Simulation summary

tetragonal Fe5Pt4Ni in P4/mmm, -0.75% [001] uniaxial strain by DFT-HSE06 => density of electronic states g(E) within roughly 0.2 eV on either side of the Fermi level 0.357 states/eV per atom, spin polarization near the Fermi level -44.27 %, maximum local spin moment 3.523 μB, uniaxial normal stress (compression negative) -1.496 GPa
YZrCu2 in Fm-3m by PBEsol+SOC => density of electronic states g(E) within roughly 0.2 eV on either side of the Fermi level 1.374 states/eV per atom, maximum local spin moment 0.000 μB
MnS2 in P42/mnm by DFT-r2SCAN => density of electronic states g(E) within roughly 0.2 eV on either side of the Fermi level 0.369 states/eV per atom, maximum local spin moment 2.503 μB [expt.: MnS2 (pyrite, Pa-3): ordered moment 5 μB (for Mn)]
monoclinic Sn2GePb5 in Pm, +4.5% biaxial strain parallel to (001) by DFT-HSE06 => density of electronic states g(E) within roughly 0.2 eV on either side of the Fermi level 0.174 states/eV per atom, E(ε) − E(0) 31.49 meV/atom, mean in-plane stress σ_∥ (positive = tensile) 2.756 GPa
CoNiAgIr in Pmm2, on the lattice of CoNiAgCu by DFT-r2SCAN => density of electronic states g(E) within roughly 0.2 eV on either side of the Fermi level 0.948 states/eV per atom, average band velocity magnitude at E_F 3.227 10⁵ m/s, spin polarization near the Fermi level -50.59 %, maximum local spin moment 2.078 μB
Fe3Al in Fm-3m, -1% biaxial strain in the (001) plane by SCAN => density of electronic states g(E) within roughly 0.2 eV on either side of the Fermi level 0.831 states/eV per atom, average band velocity magnitude at E_F 3.225 10⁵ m/s, spin polarization near the Fermi level -58.10 %, maximum local spin moment 2.576 μB, E(ε) − E(0) -4.041 meV/atom, mean in-plane stress σ_∥ (positive = tensile) 3.107 GPa [expt.: unstrained Fe3Al (D03, Fm-3m): ordered moment 1.46 μB (for Fe, 298 K, A site, neutron diffraction)]
cubic Pd4Al(001) in P2_13, d_slab = 6.6 Å by MS-B86bl => density of electronic states g(E) within roughly 0.2 eV on either side of the Fermi level 0.670 states/eV per atom
orthorhombic Tl2Au2Se3S in Amm2 by DFT-r2SCAN => density of electronic states g(E) within roughly 0.2 eV on either side of the Fermi level 0.050 states/eV per atom
rhombohedral RbPrSe2 in R-3m by mBEEF (remark: doubtful) => density of electronic states g(E) within roughly 0.2 eV on either side of the Fermi level 0.961 states/eV per atom
trigonal Al3NPSb in P3m1, constrained to the Ga3NPSb lattice by DFT-r2SCAN (remark: doubtful) => density of electronic states g(E) within roughly 0.2 eV on either side of the Fermi level 0.141 states/eV per atom, ħω_p,c 1.519 eV
MnNi5 in Cmmm, (010) surface, 15.7 Å film by DFT-r2SCAN => density of electronic states g(E) within roughly 0.2 eV on either side of the Fermi level 0.757 states/eV per atom, spin polarization near the Fermi level -65.43 %, maximum local spin moment 3.606 μB
hexagonal FeTe by r²SCAN-L => density of electronic states g(E) within roughly 0.2 eV on either side of the Fermi level 1.035 states/eV per atom, average band velocity magnitude at E_F 2.869 10⁵ m/s, spin polarization near the Fermi level -42.58 %, maximum local spin moment 2.360 μB [expt.: FeTe (P4/nmm): ordered moment 2.3 μB (for Fe, approximate)]
monoclinic Ga2Al2N3As in Cm by TASK => density of electronic states g(E) within roughly 0.2 eV on either side of the Fermi level 0.044 states/eV per atom
cubic PdIn2 in Fm-3m by DFT-PBEsol => density of electronic states g(E) within roughly 0.2 eV on either side of the Fermi level 0.375 states/eV per atom, average band velocity magnitude at E_F 11.69 10⁵ m/s, shear modulus (VRH average) 27.49 GPa, VRH Young's modulus 74.95 GPa, c11 125.1 GPa, c12 74.28 GPa
tetragonal La2TiZnAs2O2 in P-4m2 by PBEsol+U => density of electronic states g(E) within roughly 0.2 eV on either side of the Fermi level 0.461 states/eV per atom
WOs2Ga in P4/mmm by DFT-HSE06 => density of electronic states g(E) within roughly 0.2 eV on either side of the Fermi level 0.380 states/eV per atom, average band velocity magnitude at E_F 7.578 10⁵ m/s
monoclinic Fe3Pt2Ni in C2/m, pressurized to 6 GPa by HSE12s => density of electronic states g(E) within roughly 0.2 eV on either side of the Fermi level 0.354 states/eV per atom, spin polarization near the Fermi level -39.66 %, maximum local spin moment 3.522 μB
monoclinic VMoSi3Ge in Cm, +4.5% biaxial strain parallel to (100) by WC => density of electronic states g(E) within roughly 0.2 eV on either side of the Fermi level 0.388 states/eV per atom
trigonal IrRhPd(10-10) in P-3m1, d_slab = 7.0 Å by DFT-HSE06 => density of electronic states g(E) within roughly 0.2 eV on either side of the Fermi level 0.812 states/eV per atom
tetragonal YTi2Ir2 in I4/mmm by r²SCAN+rVV10 => density of electronic states g(E) within roughly 0.2 eV on either side of the Fermi level 0.913 states/eV per atom
Li2AgAs in P63/mmc by vdW-DF3-opt1 => density of electronic states g(E) within roughly 0.2 eV on either side of the Fermi level 0.063 states/eV per atom
orthorhombic Ba2AgAuIn in Imm2, +1.2% [010] uniaxial strain by DFT (LDA) => density of electronic states g(E) within roughly 0.2 eV on either side of the Fermi level 0.684 states/eV per atom
tetragonal Nb7Ge in I4/mmm, +1.5% [110] uniaxial strain by DFT-r2SCAN => density of electronic states g(E) within roughly 0.2 eV on either side of the Fermi level 1.105 states/eV per atom, E(ε) − E(0) 1.209 meV/atom, uniaxial normal stress (compression negative) 1.663 GPa
tetragonal Ta2WSi2(101) in P4/mbm, d_slab = 12.4 Å by DFT-HSE06 => density of electronic states g(E) within roughly 0.2 eV on either side of the Fermi level 0.396 states/eV per atom